Calculated properties

Compound & Symmetry & Functional & Remark & Enthalpy of formation [eV atom⁻¹] \\
\hline
C3 O1 Zr4 & Pm-3m & r2SCAN & - & -1.54 \\
Ta2RhPt & Cmmm & TPSS & doubtful: it includes the strain energy of another functional's geometry & -0.56 \\
As1 In1 Se1 & C2/m & r2SCAN+rVV10 & - & -0.35 \\
ScSi & Pnma & r2SCAN+rVV10 & doubtful: it includes the strain energy of another functional's geometry & -0.89 \\
Fe4 La1 P12 & Im-3 & r2SCAN & - & -0.56 \\
Ag1 O6 Si2 Tl1 & C2/c & r2SCAN & - & -1.99 \\
Br6 Cs4 Mn1 & R-3c & r2SCAN+U+rVV10 & - & -1.85 \\
P8 Si5 Sn1 & Pm & r2SCAN+SOC & doubtful: the cells may differ in a second way, such as a distortion that only some of them made, so their differences needn't come from the stated change & -0.08 \\
Cr1 Cu2 Li2 Te4 & C2/m & PBEsol & - & -0.35 \\
Ag4 Pd1 Pt2 & R-3m & r2SCAN & - & 0.01 \\
O2 S3 Sb2 Sr2 & C2/m & r2SCAN & - & -1.71 \\
Ni3Nb(PO4)4 & Pm & r2SCAN+U & - & -2.16 \\